When KNiH₉C₂O₁₀ (space group P1̄) is calculated with r2SCAN+U, the potassium 3p occupation number per atom is 6.0, the centroid of the occupied K 3p PDOS (E_VBM = 0) is -11.74 eV, the nickel 3d occupation number per atom is 8.2, the centroid of the occupied Ni 3d PDOS (E_VBM = 0) is -2.22 eV, the hydrogen 1s occupation number per atom is 0.4 and the centroid of the occupied H 1s PDOS (E_VBM = 0) is -7.67 eV.
When Cr₂MgO₁₆P₄Sb₂ (space group P1̄) is calculated with r2SCAN+U, the phosphorus 3p occupation number per atom is 1.1, the centroid of the occupied P 3p PDOS (E_VBM = 0) is -7.15 eV, the oxygen 2p occupation number per atom is 5.0 and the centroid of the occupied O 2p PDOS (E_VBM = 0) is -5.03 eV.
We ran r2SCAN on BGe₃Zr₅ (space group P6₃/mcm) and found that its boron 2p occupation number per atom is 2.4 and its B 2p-band center vs. E_F (occupied states) is -2.24 eV.
When MgVPt2 (space group P4/mmm) is calculated with r2SCAN, the vanadium 3d occupation number per atom is 3.8, the V 3d-band center vs. E_F (occupied states) is -1.95 eV, the platinum 5d occupation number per atom is 9.1 and the Pt 5d-band center vs. E_F (occupied states) is -3.86 eV.